r2SCAN+rVV10 shifted to the HSE06 gap predicts that monoclinic Pt$_{2}$SnSe$_{6}$ [C2/m, #12] has an index of refraction at 589 nm along a principal axis tilted 32° from a of 4.67, a principal refractive index at 589 nm (axis inclined 55° to c) of 5.09 and an index of refraction along b at a wavelength of 589 nm of 5.51.

optB86b-vdW gives monoclinic SbS$_{2}$ [C2/m, #12] ((001) biaxial strain, ε = -1%) a strain energy E$_{s}$ of 1.411 meV per atom and an avg. in-plane stress (+ = tension) of -0.954 GPa.

r²SCAN gives trigonal KTlPtF$_{6}$ [P$\bar{3}$1c, #163] an energy above the ground-state hull of 43 meV per atom, an atomisation energy per atom of 3.62 eV per atom, a theoretical density of 5.56 g cm⁻³ and an E$_{form}$ (SOC) of -2.071 eV per atom.

r2SCAN + spin-orbit coupling predicts that tetragonal Ta$_{4}$FeSi [P4/mcc, #124] has an orbital moment μ$_{L}$ of Ta for spins parallel to the c axis of -0.002 μ_B, an orbital moment μ$_{L}$ of Fe for spins parallel to the c axis of 0.085 μ_B and an orbital magnetic moment of iron with spins along the a axis of 0.035 μ_B.